Computed values

| compound | space group | method | remark | result |
|---|---|---|---|---|
| MnPtNi2 | Cmmm | MACE-MPA-0 (machine-learned potential) | not the ground state | volume of the conventional unit cell (8 atoms) 103.9 Å³ |
| CoRuAl2 | P4/mmm | SevenNet-0 (machine-learned potential) | - | volume of the conventional unit cell 50.73 Å³; number of atoms in the cell 4; volume per atom 12.68 Å³ |
| trigonal Li3Be2V2F13 | P312 | r2SCAN | - | unit cell volume 239.2 Å³; number of atoms in the cell 20 |
| orthorhombic Y2ScAu | Imm2 | r2SCAN | - | cell volume (8 atoms) 208.0 Å³ |
| Nb5Mo3 | P4/mmm | HSE12s | - | unit cell volume (Z = 1) 134.0 Å³ |
| cubic NbCd3 | Pm-3m | r2SCAN | - | volume of the unit cell 78.13 Å³; number of atoms in the cell 4 |
| Ti4Cr2C5As | P63/mmc | r2SCAN | - | unit cell volume 258.5 Å³; number of atoms in the cell 24 |
| BaMgCdBiSb | P3m1 | r2SCAN | - | unit-cell volume 167.3 Å³; number of formula units Z 1 |
| hexagonal In3MoS2 | P-6m2 | r2SCAN+rVV10 | - | unit cell volume 133.8 Å³; number of atoms in the cell 6; volume per atom 22.30 Å³ |
| trigonal Cs2PdC2 | P-3m1 | PET-OMAD-S (machine-learned potential) | - | unit cell volume 141.1 Å³; number of atoms in the cell 5 |
| cubic Sr2AlZrO6 | Fm-3m | r2SCAN | - | unit cell volume 499.2 Å³; number of formula units Z 4; volume per atom 12.48 Å³ |
| orthorhombic Zn2CdS2Se | Cmc2_1 | r2SCAN | - | volume of the conventional unit cell 535.8 Å³; number of formula units Z 4 |
| orthorhombic Ba2CuO3 | Immm | HISS | - | conventional cell volume (12 atoms) 201.9 Å³ |
| Sn8MoO12(SO4)7 | C2 | r2SCANh | - | unit cell volume 1506 Å³; number of atoms in the cell 112 |
| hexagonal Zr6AlSiC4 | P-6m2 | PBE | - | unit-cell volume (12 atoms) 187.3 Å³ |
| monoclinic Sr32Ge7RuN32 | C2 | r2SCANh | - | cell volume V 2606 Å³; number of atoms in the cell 144 |
| trigonal MgZn2S2Se | P3m1 | PBEsol | - | unit cell volume (6 atoms) 127.8 Å³ |
| OsPS | P21/c | r2SCAN | - | volume of the conventional unit cell 182.3 Å³; number of formula units Z 4; volume per atom 15.19 Å³ |
| tetragonal TiTaMoRu | P4mm | PBEsol | - | cell volume V 61.34 Å³; number of formula units Z 1; volume per atom 15.34 Å³ |
| rhombohedral Ti3Co3Al2 | R32 | PBEsol | - | volume of the unit cell (hexagonal axes, 24 atoms) 316.9 Å³ |
| rhombohedral InGa5ScSb7 | R3m | PBEsol | - | volume of the conventional unit cell (hexagonal axes) 1271 Å³; number of atoms in the cell 42; volume per atom 30.26 Å³ |
| Ta3CN2 | Amm2 | MACE-MPA-0 (machine-learned potential) | - | unit cell volume 276.5 Å³; number of formula units Z 4 |
| trigonal Bi2SbS3 | P-3m1 | vdW-DF-cx | - | cell volume (Z = 2) 316.0 Å³; volume per atom 26.33 Å³ |
| PdO2F | C2221 | HSE06 | - | unit cell volume (16 atoms) 190.2 Å³ |